We ran r²SCAN+rVV10 on the 121Sb Mössbauer spectrum of Ba5Cd2Sb4O2 (C2/m) and found that its mean isomer shift against InSb is 0.62 mm/s.
We ran r²SCAN on the 121Sb Mössbauer resonance in La$_{2}$Rh$_{4}$InSb$_{3}$ (P$\bar{4}$m2) and found that its mean isomer shift against InSb is 2.08 mm/s.
We ran r²SCAN+rVV10 on the 121Sb Mössbauer spectrum of Ba2Sn3Sb6 (Pnma) and found that its mean isomer shift against InSb is -0.97 mm/s.